Calculated properties

Crystal, Space group, Theory, Result
Ba2Pd5Ga4, Fmmm, r2SCAN, shortest Pd–Ga bond length 2.53 angstrom; shortest Ba–Ga bond length 3.38 angstrom
MgScLa2, #123, r2SCAN, shortest La–Mg bond length 3.43 angstrom; shortest La–Sc bond length 3.43 angstrom